Simulation summary

BaNd2MnSeS4 (space group Pnma) was studied in DFT (r2SCAN), where its cell volume per atom equals 26 Å³/atom.
Within r²SCAN+U, the Ca 2p3/2 core level of orthorhombic CaVO<sub>3</sub> (space group Pnma) is found to have a core-electron binding energy (CEBE) measured from the VB top of 347.06 eV.
triclinic Mn<sub>3</sub>Sn<sub>5</sub>Cl<sub>16</sub> (space group P1) was studied in r²SCAN+U+rVV10, where its E_above_hull equals 65 meV per atom, its calculated density equals 3.21 g/cm³ and its E<sub>form</sub> (SOC) equals -1.257 eV/atom.
Within r²SCAN+rVV10, cubic Na<sub>6</sub>AgBr<sub>8</sub> (space group Fm-3m) is found to have an ε″ (interband, 0.5 eV) of 0.36, an ε″ (interband, 0.75 eV) of 0.01, an ε″ (interband, 1 eV) of 1.7, an ε″ (interband, 1.25 eV) of 1.2, an ε″ (interband, 1.5 eV) of 1.2 and an ε″ (interband, 2 eV) of 1.2.